First-principles data

r²SCAN predicts that Y₇Co₂Te₂ (Imm2) has a slope of ln(magnetic moment) vs. ln(volume) of 1.35 and a bulk modulus B of 58.5 GPa. r²SCAN gives ZrCrB₄ (Pbam) a slope of ln(magnetic moment) vs. ln(volume) of 2.75 and a bulk modulus B of 245 GPa.